Calculated properties

Q: What does r2SCAN+U give for KCrV₂O₇ (#13) (remark: the magnetic order is undecided)?
A: The total magnetic moment is 3.00 μB per formula unit.

Task: estimate the r2SCAN+U result for La₁₇GdCu₆O₃₆ (#12) (remark: the magnetic order is undecided).
Answer: magnetic moment 7.00 μB/formula unit

Task: estimate the r2SCAN+rVV10 result for Cu3Mn4VTe8 (P-42m).
Answer: total spin moment 0.00 μB/formula unit

Task: estimate the r2SCAN+rVV10 result for BiInS₃ (#36).
Answer: total magnetic moment 0.00 μB per formula unit

Q: What does HSE06 give for Ce₃GaN (#221)?
A: The magnetic moment is 3.08 μB per formula unit.

Q: What does r2SCAN+rVV10 give for Hg3Sb2Se6 (I-43m)?
A: The magnetic moment is 0.00 μB per formula unit.

Task: estimate the HSE06 result for FeNiCu₂ (#119) (remark: another spin order may be lower).
Answer: net magnetic moment 4.07 μB per formula unit

Q: What does PBEsol give for ScCoNiGe₂ (#119) (remark: another spin order may be lower)?
A: The net magnetic moment is 0.87 μB/formula unit.

Task: estimate the LDA result for FePt₂Ag (#123) (remark: other calculations of this phase find no net moment).
Answer: net magnetisation per formula unit 3.38 Bohr magnetons

Q: What does r²SCAN give for Sc2Cu17 (R-3m)?
A: The total moment μ_tot is 0.00 μB per formula unit.

Q: What does r²SCAN give for HfZrOsIn₂ (#107)?
A: The total spin moment is 0.00 μB per formula unit.

Q: What does r²SCAN give for HoScB₄ (#191) (remark: 4f moments left out)?
A: The total spin moment is 0.00 μB/formula unit.